Calculated properties

| compound | symmetry | method | result |
|---|---|---|---|
| BaV2F7 | P21/c | hybrid DFT (HSE06) | sizes of the largest moments within atomic spheres (V) 2.21 μB |
| BaTi8O16 | C2/c | hybrid DFT (HSE06) | sizes of the largest moments within atomic spheres (Ti) 0.58 μB |
| Cd2Mn(PO4)2 | P-1 | hybrid DFT (HSE06) | sizes of the largest moments within atomic spheres (Mn) 4.23 μB |
| LuCrO2 | P2/c | hybrid DFT (HSE06) | sizes of the largest moments within atomic spheres (Cr) 3.12 μB |